Computed values

| Formula | Space group | System | Theory | Result | observed |
|---|---|---|---|---|---|
| CuMg2InSe4 | Pmn21 | - | r²SCAN | density 4.42 g/cm3; energy above the convex hull of competing phases 21 meV atom⁻¹; cohesive energy Ec 3.47 eV atom⁻¹ | - |
| TaPd2 | Immm | - | rev-vdW-DF2 | electronic DOS in a window of about ±0.2 eV centered on the Fermi energy 0.597 states/eV per atom; average electron speed at the Fermi level 5.160 10⁵ m/s | - |
| chalcopyrite AgFeSe2 | - | - | HSE06 | net spin moment 0.0 μB/atom | - |
| fluorite-type CoSi2 | - | - | derived from our DFT code (r2SCAN) and from Eliashberg theory (on PBEsol's linear response) | μ₀H_c(0 K) 3 mT | - |
| Cd2STe | No. 166 | - | r²SCAN | electronic DOS in a window of about ±0.2 eV centered on the Fermi energy 0.203 states/eV per atom; average electron speed at the Fermi level 4.890 10⁵ m/s | - |
| TlScAlF7 | No. 6 | non-spin-polarized | r2SCAN+rVV10 | ΔEf -3.7 eV atom⁻¹ | - |
| Na2PdO3 | No. 12 | - | HSE06+D3 | calculated Eg^dir 3.14 eV; density 5.28 g/cm3; energy above the convex hull of competing phases -136 meV atom⁻¹ | Na2PdO3 (hexagonal, α-NaFeO2 type, R-3m): density = 4.92 g/cm³ (X-ray density, X-ray diffraction) |
| WSe2 grown at 900 °C with anion share 0.8, incorporating 20% WS2 and 10^20.7 niobium atoms per cm³ | - | - | VASP (PBEsol with hybrid band edges) | log₁₀ of the valence-band hole concentration in cm⁻³ 20.70; acceptor transition level relative to the VBM 0.149 eV; supersaturation Δμ 0.0884 eV | - |